Calculated properties

* orthorhombic La2Co2Ga (space group Immm, #71): r²SCAN energy above hull 148 meV/atom, cohesive energy 4.19 eV/atom, states at Fermi level 0.73 per eV per atom, unenhanced Sommerfeld coefficient 8.55 mJ/(mol K²), density 7.39 g/cm³